Computed values

rhombohedral Ba3 In1 La1 Se6 [R3̄c, #167], 300 K by r²SCAN+rVV10 -> lattice thermal conductivity (a) 1.1 W/(m K), lattice thermal conductivity (b) 1.1 W/(m K), lattice thermal conductivity (c) 1.6 W/(m K)
rhombohedral Al2 B2 Ca1 O7 [R3̄c, #167], 300 K by r2SCAN meta-GGA -> lattice thermal conductivity (a) 4.8 W/(m K), lattice thermal conductivity (b) 4.8 W/(m K), lattice thermal conductivity (c) 3.9 W/(m K)
rhombohedral B2 Mn1 O6 Zr1 [R3̄, #148], 300 K by r²SCAN+U -> lattice thermal conductivity 6.5 W/(m K), isotopically pure lattice thermal conductivity 6.7 W/(m K), lattice thermal conductivity in 100 nm grains 4.7 W/(m K), lattice thermal diffusivity 2.6 mm²/s, isochoric heat capacity 2.56 MJ/(m³ K), heat capacity weighted anharmonic linewidth percent of frequency 1.7
hexagonal Fe1 N3 Sr3 [P6₃/m, #176], 600 K by r2SCAN meta-GGA (remark: metallic, and in good metals electrons carry most of the heat; the lattice part leaves out scattering by electrons, so may be too high) -> lattice thermal conductivity (a) 1.9 W/(m K), lattice thermal conductivity (b) 1.9 W/(m K), lattice thermal conductivity (c) 3.1 W/(m K)